When RbPmF4 [No. 62] is calculated with r²SCAN, the nearest neighbours (Pm–F) is 2.28 Å and the nearest neighbours (Rb–F) is 2.71 Å.